At the r2SCAN level, tetragonal Cr2DySi2 (I4/mmm) shows a volume of 17 Å³/atom.
At the r2SCAN level, tetragonal GaIr4La2P3 (P-4m2) shows an elastic constant (C11) of 232 GPa, an elastic constant (C12) of 162 GPa, an elastic constant (C13) of 141 GPa, an elastic constant (C33) of 281 GPa, an elastic constant (C44) of 89.7 GPa and an elastic constant (C66) of 77.4 GPa.